Calculated properties

According to RPBE, a (10-10)-oriented surface of hexagonal LiLaAs (lithium lanthanum arsenide) (space group No. 187) has a C adsorption energy (RPBE) of 2.79 eV.